DFT results

formula; symmetry; case; method; result
triclinic Bi4(P2Se6)3; P-1; -; r²SCAN+rVV10; mean electron mass 1.10 electron masses
monoclinic Sr2BiScO6; P21/c; europium incorporated on the strontium sublattice (Eu_Sr); r²SCAN with HSE06 band edges; emission width at 300 K (hole capture at charge 0) 0.45 eV
NiAl4GeO9; Cc; -; r²SCAN+U; "shear modulus 141 GPa; Young's modulus 354 GPa"
tetragonal CaIrSi3; I4mm; -; PBEsol + SOC; "superconducting temperature at other mu star (0.10) 3.6 K; superconducting temperature at other mu star (0.16) 1.3 K"